Computed values

r2SCAN with spin–orbit coupling predicts that electrons in the conduction band of cinnabar-type mercuric oxide has a Seebeck coefficient α for a doping density of 1e+18/cm³ at 600 K of -649 μV K⁻¹, a Seebeck coefficient α for a doping density of 1e+19/cm³ at 600 K of -451 μV K⁻¹, a Seebeck coefficient α for a doping density of 1e+20/cm³ at 600 K of -252 μV K⁻¹ and a Seebeck coefficient α for a doping density of 1e+21/cm³ at 600 K of -67 μV K⁻¹.
HSE06 with spin–orbit coupling gives electrons in the conduction band of monoclinic CaMoN$_{3}$ (space group C2/m, No. 12) a Seebeck coefficient α for a doping density of 1e+18/cm³ at 600 K of -796 μV K⁻¹, a Seebeck coefficient α for a doping density of 1e+19/cm³ at 600 K of -597 μV K⁻¹, a Seebeck coefficient α for a doping density of 1e+20/cm³ at 600 K of -399 μV K⁻¹ and a Seebeck coefficient α for a doping density of 1e+21/cm³ at 600 K of -205 μV K⁻¹.
HSE06 with spin–orbit coupling predicts that electrons in the conduction band of tetragonal ADA (ammonium dihydrogen arsenate) has a Seebeck coefficient α for a doping density of 1e+18/cm³ at 600 K of -500 μV K⁻¹, a Seebeck coefficient α for a doping density of 1e+19/cm³ at 600 K of -304 μV K⁻¹ and a Seebeck coefficient α for a doping density of 1e+20/cm³ at 600 K of -129 μV K⁻¹.
r2SCAN with spin–orbit coupling gives electrons in the conduction band of trigonal GaGeSb (space group P-3m1, No. 164) (remark: The undoped crystal's own electrons and holes change the coefficient by 10 μV/K or more up to 10²⁰ per cm³ at 300 K, up to 10²⁰ at 600 K and up to 10²⁰ at 900 K, and the second set's often at heavier doping and lower temperature too. Those values, of which some even have their sign reversed, hang on the overlap, and on giving electrons and holes the same relaxation time. r2SCAN can close a real gap) a Seebeck coefficient α for a doping density of 1e+18/cm³ at 600 K of 0 μV K⁻¹, a Seebeck coefficient α for a doping density of 1e+19/cm³ at 600 K of -2 μV K⁻¹, a Seebeck coefficient α for a doping density of 1e+20/cm³ at 600 K of -26 μV K⁻¹ and a Seebeck coefficient α for a doping density of 1e+21/cm³ at 600 K of -41 μV K⁻¹.